Within DFT (PBEsol), orthorhombic GdNiO$_{3}$ is found to have a cell volume (20 atoms) of 210.2 Å³ and a volume per atom of 10.51 Å³.
A15 Ti$_{3}$Ir was studied in PET-MAD-S 1.6 (machine-learned potential), where its cell volume (Z = 2) equals 125.2 Å³ and its volume per atom equals 15.65 Å³.
Within r2SCAN meta-GGA, Pb$_{3}$Zn$_{2}$S$_{5}$ (space group C2/m) is found to have a cell volume of 503.0 Å³, a number of atoms in the cell of 20 and a volume per atom of 25.15 Å³.
Within HSE06 hybrid DFT, tetragonal perovskite PbTiO$_{3}$ is found to have a cell volume of 67.95 Å³ and a number of formula units Z of 1.
Within r2SCAN meta-GGA, VMn$_{3}$Ir$_{12}$ (space group P4/mmm) is found to have a cell volume (Z = 1) of 222.6 Å³.
Within r2SCAN meta-GGA, CaCl$_{2}$F$_{8}$ (space group I422) is found to have a cell volume (22 atoms) of 317.0 Å³.
α-CsPbI3 (space group Pm-3m) was studied in SevenNet-l3i5 (machine-learned potential), where its cell volume (Z = 1) equals 260.0 Å³.
ZnGaSe2 (space group P4/nmm) was studied in r2SCAN+rVV10, where its cell volume equals 177.7 Å³, its number of atoms in the cell equals 8 and its volume per atom equals 22.21 Å³.